We ran r²SCAN on BaPtAu4 in Cmmm and found that its volume of the conventional unit cell (Z = 2) is 258.3 Å³.